r2SCAN+rVV10 predicts that GeMgRu [I4mm, #107] has a unit-cell volume of 90.18 Å³, a number of formula units Z of 2 and a volume per atom of 15.03 Å³.
HISS gives Ge2MnPdSr [F222, #22] (remark: doubtful) a unit cell volume (20 atoms) of 406.2 Å³ and a volume per atom of 20.31 Å³.
DFT (r2SCAN) gives Co3Ir4 [P6_3/m, #176] a unit cell volume (14 atoms) of 181.4 Å³.
MACE-MPA-0 (machine-learned potential) gives pyrochlore cadmium pyrotantalate a volume of the conventional unit cell of 1167 Å³, a number of atoms in the cell of 88 and a volume per atom of 13.26 Å³.
DFT (r2SCAN) predicts that Al3Cu3Pt [R3m, #160] has a unit cell volume (hexagonal axes) of 286.4 Å³ and a number of atoms in the cell of 21.
DFT-LDA predicts that Si3Sn [Pmn2_1, #31] has a unit cell volume of 179.8 Å³ and a number of formula units Z of 2.
vdW-DF-cx predicts that BiBr6Sb [C2, #5] has a unit cell volume of 561.6 Å³ and a number of formula units Z of 2.
DFT (PBE) gives magnesium thioaluminate (MgAl2S4) [I-4, #82] a unit-cell volume of 316.7 Å³ and a number of atoms in the cell of 14.
r2SCAN+rVV10 gives CsTlCaCl6 [P312] a unit-cell volume (9 atoms) of 314.8 Å³.
SevenNet-0 (machine-learned potential) predicts that GeHf2O8Sn [Cm, #8] has a cell volume of 333.7 Å³ and a number of formula units Z of 2.
MACE-MPA-0 (machine-learned potential) gives AlAs2Ga2In2Sb3 [Cm, #8] a unit cell volume (20 atoms) of 593.1 Å³.
DFT (r2SCAN) predicts that AlGaS6Sc2 [Cm, #8] has a conventional cell volume of 405.9 Å³ and a number of atoms in the cell of 20.
DFT (PBEsol) gives TiCuGe [P4/nmm] a unit-cell volume of 85.11 Å³, a number of atoms in the cell of 6 and a volume per atom of 14.18 Å³.
DFT (PBEsol) predicts that silver indium ditelluride (AgInTe2) [R-3m, #166] has a unit cell volume (hexagonal axes) of 310.6 Å³ and a number of atoms in the cell of 12.
DFT (r2SCAN) gives Lu2O5Ti [Cmcm, #63] a unit cell volume of 447.0 Å³ and a number of formula units Z of 4.
DFT (r2SCAN) predicts that BiTi6Tl [Pm-3, #200] has a cell volume V of 149.8 Å³ and a number of formula units Z of 1.